First-principles data

La6FeIn2 (I4/mmm); r²SCAN; nearest neighbours (La–Fe): 2.51 Å; nearest neighbours (La–In): 3.67 Å
orthorhombic CuLiO9P3 (P212121); r²SCAN; nearest neighbours (P–O): 1.48 Å; nearest neighbours (Cu–O): 1.95 Å; nearest neighbours (Li–O): 2.07 Å
monoclinic LiNb7O12 (lithium niobium oxide) (P21/c); r²SCAN; nearest neighbours (Li–O): 1.85 Å; nearest neighbours (Nb–O): 1.92 Å
tetragonal B2CoIrN2Y2 (P-4m2); r²SCAN; nearest neighbours (B–N): 1.51 Å; nearest neighbours (Co–B): 2.14 Å; nearest neighbours (Ir–B): 2.14 Å; nearest neighbours (Y–N): 2.32 Å
tetragonal intermetallic BaLa5Zn4 (P4/mmm); r²SCAN; nearest neighbours (La–Zn): 3.17 Å; nearest neighbours (Ba–Ba): 3.81 Å
Ti4GeSi3 (P21/m); r²SCAN; nearest neighbours (Si–Si): 2.39 Å; nearest neighbours (Ge–Si): 2.47 Å; nearest neighbours (Ti–Si): 2.55 Å; nearest neighbours (Ti–Ge): 2.57 Å
rhombohedral CsF6H3Pb (R-3); r²SCAN; nearest neighbours (H–F): 1.14 Å; nearest neighbours (Pb–F): 2.47 Å; nearest neighbours (Cs–F): 3.30 Å
Cu3Ag (C2/m); r²SCAN; nearest neighbours (Cu–Cu): 2.47 Å; nearest neighbours (Cu–Ag): 2.60 Å
LiCa2YSe4 (P2/m); r²SCAN; nearest neighbours (Li–Se): 2.83 Å; nearest neighbours (Y–Se): 2.84 Å; nearest neighbours (Ca–Se): 2.93 Å
tetragonal intermetallic Zr2Pt2Zn (P4/mbm); r²SCAN; nearest neighbours (Zr–Pt): 2.67 Å; nearest neighbours (Pt–Zn): 2.90 Å
triclinic RaPuO4(OH)·H2O (P-1); r²SCAN; nearest neighbours (O–H): 0.97 Å; nearest neighbours (Pu–O): 1.86 Å; nearest neighbours (Ra–O): 2.73 Å
monoclinic La2GaAlO6 (lanthanum gallium aluminum oxide) (C2/m); r²SCAN; nearest neighbours (Al–O): 1.90 Å; nearest neighbours (Ga–O): 1.97 Å; nearest neighbours (La–O): 2.43 Å
C22H24O16Sm2 (P-1); r2SCAN+rVV10; nearest neighbours (H–O): 0.98 Å; nearest neighbours (H–C): 1.08 Å; nearest neighbours (C–O): 1.25 Å; nearest neighbours (C–C): 1.39 Å; nearest neighbours (Sm–O): 2.30 Å
Cu5Au6Si (Immm); r²SCAN; nearest neighbours (Au–Si): 2.61 Å; nearest neighbours (Cu–Au): 2.62 Å
tetragonal Ba2HfZrN4 (barium hafnium zirconium nitride) (P4mm); r²SCAN; nearest neighbours (Hf–N): 1.98 Å; nearest neighbours (Zr–N): 1.99 Å; nearest neighbours (Ba–N): 2.73 Å
orthorhombic intermetallic MnCo2Ni5 (Fmm2); r²SCAN; nearest neighbours (Co–Ni): 2.44 Å; nearest neighbours (Ni–Ni): 2.45 Å; nearest neighbours (Mn–Ni): 2.48 Å
trigonal LaMgPt2Si2 (lanthanum magnesium platinum silicide) (P-3m1); r²SCAN; nearest neighbours (Pt–Si): 2.46 Å; nearest neighbours (Mg–Pt): 2.80 Å; nearest neighbours (La–Si): 3.28 Å
Ti4SiP (P4/mcc); r²SCAN; nearest neighbours (P–P): 2.47 Å; nearest neighbours (Si–Si): 2.47 Å; nearest neighbours (Ti–P): 2.56 Å
monoclinic TlCuFeF6 (thallium copper iron fluoride) (C2); r2SCAN+U; nearest neighbours (Fe–F): 1.89 Å; nearest neighbours (Cu–F): 1.92 Å; nearest neighbours (Tl–F): 2.72 Å
orthorhombic RbLiCe2Se4 (rubidium lithium cerium selenide) (Cmcm); r2SCAN+rVV10; nearest neighbours (Li–Se): 2.51 Å; nearest neighbours (Ce–Se): 2.94 Å; nearest neighbours (Rb–Se): 3.43 Å
triclinic KHg2RhCl8 (potassium mercury rhodium chloride) (P-1); r2SCAN+rVV10; nearest neighbours (Rh–Cl): 2.32 Å; nearest neighbours (Hg–Cl): 2.42 Å; nearest neighbours (K–Cl): 3.15 Å
monoclinic C4H7I2NS2 (Cc); r2SCAN+rVV10; nearest neighbours (C–H): 1.09 Å; nearest neighbours (C–N): 1.32 Å; nearest neighbours (C–S): 1.70 Å; nearest neighbours (S–I): 2.65 Å; nearest neighbours (I–I): 2.92 Å
monoclinic Hf6Co2N (hafnium cobalt nitride) (P21/c); r²SCAN; nearest neighbours (Hf–N): 2.21 Å; nearest neighbours (Hf–Co): 2.50 Å
trigonal CoO6TeZn (P-31c); r2SCAN+U; nearest neighbours (Co–O): 1.87 Å; nearest neighbours (Te–O): 1.93 Å; nearest neighbours (Zn–O): 2.13 Å
tetragonal Ba4Fe2I5S4 (I4/m); r2SCAN+rVV10; nearest neighbours (Fe–S): 2.26 Å; nearest neighbours (Ba–S): 3.20 Å; nearest neighbours (Ba–I): 3.54 Å
orthorhombic intermetallic CaMgPtGa (Amm2); r²SCAN; nearest neighbours (Pt–Ga): 2.64 Å; nearest neighbours (Mg–Pt): 2.68 Å; nearest neighbours (Ca–Pt): 2.83 Å
monoclinic intermetallic LaRuGa (C2/m); r²SCAN; nearest neighbours (La–Ru): 2.52 Å; nearest neighbours (Ru–Ga): 2.55 Å
Cd5Ga2Se8 (I-4m2); r2SCAN+rVV10; nearest neighbours (Ga–Se): 2.39 Å; nearest neighbours (Cd–Se): 2.61 Å
rhombohedral Na3Cr4F12 (sodium chromium fluoride) (R-3); r2SCAN+U; nearest neighbours (Cr–F): 1.93 Å; nearest neighbours (Na–F): 2.23 Å
tetragonal intermetallic Ba2Ag3ZnIn4 (P-4m2); r²SCAN; nearest neighbours (Ag–In): 2.78 Å; nearest neighbours (Zn–In): 2.78 Å; nearest neighbours (Ba–Ag): 3.68 Å
tetragonal Sc2TiAs3 (scandium titanium arsenide) (I4/mmm); r²SCAN; nearest neighbours (Ti–As): 2.61 Å; nearest neighbours (Sc–As): 2.68 Å
trigonal Cr2TaO6 (chromium tantalum oxide) (P-31m); r2SCAN+U; nearest neighbours (Cr–O): 1.94 Å; nearest neighbours (Ta–O): 2.00 Å